Calculated properties

Crystal, Space group, Functional, Result
orthorhombic CoMn3La4Si4, "Pmm2, no. 25", DFT-PBEsol, volume of the conventional unit cell (Z = 1) 233.8 Å³
monoclinic K4GeP4S12, "C2/c, no. 15", HSEsol, volume of the conventional unit cell (Z = 4) 2191 Å³; volume per atom 26.08 Å³
monoclinic W5Nb, "C2/m, no. 12", DFT-HSE06, volume of the conventional unit cell 193.1 Å³; number of formula units Z 2
rhombohedral HfSrO3, "R-3c, no. 167", PBE0, "volume of the conventional unit cell (hexagonal axes, 30 atoms) 411.0 Å³; volume per atom 13.70 Å³"